With r²SCAN, we obtain for InGeTaS5(1-11) surface (P-1, no. 2) (outermost layer S, subsurface 2 S, from the bulk band edges) a surface electron affinity of 5.38 eV.
With r²SCAN+rVV10 with HSE06 band edges, we obtain for the Bi self-interstitial in BiInSe3 (R3m, no. 160) (optimal growth conditions for forming the defect) (remark: further charges may be stable) a defect formation energy at mid-gap of 1.07 eV.
Calculations on Ga4AlSb5 (R3m) with r²SCAN+rVV10 yield a shear modulus of elasticity of 34.3 GPa, a Young's modulus (Y) of 85.4 GPa, a Poisson's ratio of 0.25, a mass per unit volume of 5.31 g/cm³, a bulk modulus −V(∂P/∂V) of 56.1 GPa and a universal anisotropy factor AU of 0.42.
Calculations on Sr2LaZn9 (R-3m, no. 166) with r²SCAN yield a width of the hyperbolic region of 0.00 eV and an avg. Im ε_inter for λ from 800 to 2500 nm of 53.
Calculations on chromium tetraboride (Pnnm, no. 58) with r²SCAN yield a phonon free energy at 50 K of 109 meV per atom, a phonon free energy at 100 K of 108 meV per atom, a phonon free energy at 200 K of 107 meV per atom, a phonon free energy at 298 K of 101 meV per atom, a phonon free energy at 600 K of 56 meV per atom and a phonon free energy at 1000 K of -54 meV per atom.
With GGA-PBEsol, we obtain for Ag3CuAl2 (P3m1) a calculated bandgap energy of 0.00 eV.
Calculations on C9H8BrNO2 (P-1, no. 2) with rVV10 (remark: doubtful) yield a CBM effective mass of 4.03 m₀.
Calculations on a Tb-on-Y substitution in M'-yttrium orthotantalate (P2/c, no. 13) (optimal growth conditions for forming the defect) with r²SCAN with HSE06 band edges yield an energy of formation for net charge 0 with the electron chemical potential at the VBM of 0.05 eV.